First-principles data

[vdW-DF-cx] Ba4InO (space group Cmcm, orthorhombic) (remark: the magnetic order is undecided): net magnetisation per formula unit = 1.07 μ_B
[GGA-PBE] IrAl2 (space group P6_422, hexagonal): net magnetisation per formula unit = 0.00 μ_B